Computed values

Fr2Ga2P2O (#12) by HSE (remark: without LO-TO splitting) => highest-frequency Γ mode without LO–TO splitting 654 cm^-1
iron-hafnium-silicon glass (73 at.% Fe, 15 at.% Hf and 12 at.% Si) by r²SCAN (remark: a learned potential made the glass; some cells are partly ordered) => density d 8.88 g/cc
Mg3Ta4ReAu4 (#123) by r²SCAN => ρ_calc 14.03 g/cc, ΔE vs. competing phases 71 meV atom⁻¹, cohesive energy (E_coh) 5.22 eV/atom, DOS at the Fermi level 0.47 per eV per atom
ordered In0.4Al0.6P0.4Sb0.6 (#160) by GGA-PBEsol => C44 25.05 GPa, VRH Poisson's ratio 0.290, estimated Vickers hardness (empirical correlation) 4.187 GPa, polycrystalline longitudinal sound velocity 4.590 km/s, polycrystalline transverse sound velocity 2.495 km/s, θD from elastic constants 274.6 K
L1₂-ordered Pt3Ag by GGA-PBEsol (remark: doubtful) => average DOS within approximately ±0.2 eV of the Fermi level 0.915 states/eV per atom
Sc4CoAg (F-43m) by r²SCAN => number of electrons in occupied 3d states per Sc atom 1.9, scandium 3d band centre (filled states only, Fermi level at zero) -1.26 eV, number of electrons in occupied 3d states per Co atom 8.0, cobalt 3d band centre (filled states only, Fermi level at zero) -1.62 eV, number of electrons in occupied 4d states per Ag atom 9.7, silver 4d band centre (filled states only, Fermi level at zero) -5.27 eV
ordered Ta0.5Nb1.5Ru3 (#38) by PET-OMat-S (machine-learned potential) => mean atomic volume 15.9 Å³ per atom
Ta2PtAl (#71) by r²SCAN => optical absorption per unit volume of a small spherical particle in water between 400 and 700 nm 14 μm²/μm³, optical absorption per unit volume of a small spherical particle in water between 700 and 1350 nm 3.9 μm²/μm³
Zn4Ta2O9 (#2) by r²SCAN => B0 137 GPa
TiS2–GeS monolayer interface by r²SCAN+rVV10 => work per unit area to rigidly separate the interface 0.323 J/m^2, height of the monolayer above the substrate surface 3.07 angstrom, work function Φ of the contact 5.91 eV, vacuum level with the sheet relative to that without it -0.567 eV
K2Zr(OH)6 (#148) by r²SCAN => Vzz(H) 3.50 ×10²¹ V/m², (Vxx − Vyy)/Vzz at the H site 0.01, magnitude of CQ(H) 0.242 MHz, highest NQR transition frequency for H 0.182 MHz
RbNaAt2 (R-3m) by r²SCAN+rVV10 => energy above the convex hull 15 meV atom⁻¹, ρ_calc 5.07 g/cc, formation energy E_f calculated with spin–orbit coupling (SOC) -1.259 eV/atom